Computed values

ZnAu2(SO4)4 (space group Fdd2) was studied in r2SCAN, where its V/N equals 14 Å^3/atom.

Ag16ScIn7B8S32 (space group I-4) was studied in HSE06, where its V/N equals 20 Å^3/atom.

Mn2Co3Si (space group Cmmm) was studied in r2SCAN, where its V/N equals 11 Å^3/atom.

Within r2SCAN+U, hexagonal barium cuprate (BaCuO2) (space group P6_3/mmc) is found to have a V/N of 22 Å^3/atom.

rhombohedral CoLu2MgO6 (space group R-3) was studied in PBEsol, where its V/N equals 10 Å^3/atom.

Within r2SCAN, hexagonal Ga2CrSc6 (space group P-62m) is found to have a V/N of 21 Å^3/atom.

Within LAK, trigonal W5Ti (space group P-3m1) is found to have a V/N of 16 Å^3/atom.

Within r2SCANh, rhombohedral CaHfB2O6 (space group R-3) is found to have a V/N of 11 Å^3/atom.

Within PET-MAD-S 1.6+D3(BJ) (machine-learned potential), CdZn2O3 (space group Imm2) is found to have a V/N of 13 Å^3/atom.

Within r2SCAN+rVV10, monoclinic YCe2Cs3Se6 (space group C2/m) is found to have a V/N of 34 Å^3/atom.

Within r2SCAN, GeSeS (space group P21/c) is found to have a V/N of 28 Å^3/atom.

tetragonal Re8Ca7O32 (space group P-4) was studied in r2SCAN, where its V/N equals 13 Å^3/atom.